HSE06+SOC run on cubic CdCsCl₃, n-type carriers finished: maximum power factor per unit relaxation time (PF/τ) at room temperature = 2.2 ×10¹⁰ W/(m K² s), maximum power factor per unit relaxation time (PF/τ) at 600 K = 6.0 ×10¹⁰ W/(m K² s), maximum power factor per unit relaxation time (PF/τ) at 900 K = 11 ×10¹⁰ W/(m K² s)
r²SCAN+rVV10 run on monoclinic UCr₂K₃Te₆ in C2/m finished: NN Cr–Te separation = 2.84 Å, NN U–Te separation = 3.08 Å, NN K–Te separation = 3.35 Å
r²SCAN+U run on monoclinic WO₂F in C2/c, at 600 K finished: κ_L along a in a single 100 nm grain = 4.8 W/m-K, lattice thermal conductivity along the b axis within a single 100 nm grain = 5.8 W/m-K, single-grain lattice thermal conductivity κ_l (c axis, 100 nm grain) = 5.8 W/m-K
r2SCAN run on orthorhombic Rh₆YSrB₄ in Pmmm finished: mean Bader atomic volume of strontium = 15.7 Å3, mean Bader atomic volume of yttrium = 14.2 Å3, mean Bader atomic volume of rhodium = 16.4 Å3, mean Bader atomic volume of boron = 7.8 Å3
r²SCAN+U and HSE06 run on triclinic MnAgPO₄ in P1̄ finished: high-frequency dielectric constant = 3.28, ε_0 − ε_∞ = 9.27, refractive index = 1.81, birefringence = 0.015, optical reflectivity at photon energies below E_g = 0.083, electronic dipole polarizability = 8.88 Å³ per formula unit
r²SCAN+rVV10 run on trigonal Bi₄Mg₅Ca in P3̄m1 finished: Bi 6s PDOS per atom integrated over occupied states = 1.8, centroid of the occupied Bi 6s PDOS (E_VBM = 0) = -10.88 eV, Bi 6p PDOS per atom integrated over occupied states = 4.9, centroid of the occupied Bi 6p PDOS (E_VBM = 0) = -2.32 eV
r2SCAN run on AlB2-type CrB₂ finished: average net Bader charge per Cr atom = 1.14 e, average net Bader charge per B atom = -0.57 e
r²SCAN with HSE06 band edges run on triclinic Zr₂ON₂ in P1, Nᵢ defect (remark: further charges may be stable) finished: (0/−1) thermodynamic transition level above the valence band edge = 1.50 eV, (0/−1) thermodynamic transition level below the conduction band edge = 1.15 eV, (−1/−3) thermodynamic transition level above the valence band edge = 1.56 eV, (−1/−3) thermodynamic transition level below the conduction band edge = 1.09 eV
r2SCAN run on orthorhombic Au₅AgTi₄ in Cmmm (remark: doubtful: the cells may be in different spin or electronic states, so their differences needn't come from the stated change) finished: E_f = -0.3 eV/atom
PBEsol+SOC run on TlBi2 in P6/mmm finished: computed band gap E_g = 0.0 eV [lab value: band gap 0 eV (a metal, no gap)]
r2SCAN run on rhombohedral TcLi₈O₆ in R3̄ finished: spacing between the uppermost valence band and the next one of like spin = 0.05 eV
r2SCAN run on tetragonal ZnCuPt₂ in I4/mmm finished: second-order elastic constant C11 = 282 GPa, second-order elastic constant C12 = 169 GPa, second-order elastic constant C13 = 184 GPa, second-order elastic constant C33 = 220 GPa, second-order elastic constant C44 = 93.8 GPa, second-order elastic constant C66 = 100 GPa
rVV10 run on monoclinic Ti₂PS₂ in C2/m finished: near-Fermi-level density of states (DOS, window half-width ≈ 0.4 eV) = 0.495 states/eV per atom
r2SCAN run on orthorhombic In₃As₂Sb in Cmc2₁ finished: lattice parameter a = 4.418 Å, lattice parameter b = 22.92 Å, c lattice constant = 7.263 Å
HSE06 run on Sc2MoO6 in P321, temperature: 300 finished: lattice thermal conductivity along the most conductive direction at room temperature from the Boltzmann transport equation with HSE06 = 2.86 W/m-K, κ_L,avg (300 K, isotopically pure, BTE, HSE06) = 2.86 W/m-K, 4ph share of the total scattering rate of heat-carrying phonons at room temperature (HSE06 phonon BTE) = 9.6 %, MFP below which phonons contribute 50% of κ_lat at room temperature (HSE06, BTE) = 32.8 nm, lattice thermal conductivity along the a axis at room temperature from the Boltzmann transport equation with HSE06 = 2.84 W/m-K, HSE06-BTE κ_l ∥ b at room temperature = 2.84 W/m-K
PBEsol run on monoclinic Mo₆Ta₄TiZr in C2/m, at 2.5 GPa finished: near-Fermi-level density of states (DOS, window half-width ≈ 0.4 eV) = 0.976 states/eV per atom
r²SCAN+rVV10 run on triclinic C₁₄H₁₄B₂CuN₂O₈S₄ in P1̄ finished: distance to the convex hull = 224 meV per atom, energy of cohesion = 4.99 eV/atom, ρ = 1.90 g/cm3
r²SCAN+SOC run on C13H20O3 in P-1 finished: r2SCAN band gap with spin-orbit coupling = 3.80 eV
r²SCAN+SOC run on rhombohedral Fe₈MnTa₃ in R3m finished: MAE/V = 2.35 MJ/m³, magnetocrystalline energy = 0.26 meV per magnetic atom, anisotropy field = 4.1 T, hardness parameter κ = 1.18, theoretical (BH)_max = 420 kJ/m³, spin magnetization = 1.45 T
r2SCAN run on V4Mn5Si in P4/mmm finished: mean-field ordering temperature = 3630 K, Curie-Weiss temperature θ_CW = -6030 K
r2SCAN run on tetragonal ZnPt₁₂Co₃ in P4/mmm finished: modulus of the Co atomic spin moment with SO coupling = 2.28 μB, total spin mag. moment incl. SO coupling = 8.73 μB per formula unit
r2SCAN run on tetragonal BiAu₄Ca₅ in P4/mmm finished: computed fundamental gap including spin–orbit effects = 0.00 eV
r2SCAN run on ThFe4P12 in Im-3, at 600 K finished: median v_g (heat carriers) = 3.3 km/s, median phonon lifetime (heat-carrying modes) = 5.1 ps
r²SCAN+U run on orthorhombic PtNiLiO₄ in Imma finished: Ni 3d PDOS per atom integrated over occupied states = 8.1, centroid of the occupied Ni 3d PDOS (E_VBM = 0) = -3.61 eV, Pt 5d PDOS per atom integrated over occupied states = 7.6, centroid of the occupied Pt 5d PDOS (E_VBM = 0) = -3.83 eV, O 2p PDOS per atom integrated over occupied states = 5.0, centroid of the occupied O 2p PDOS (E_VBM = 0) = -3.86 eV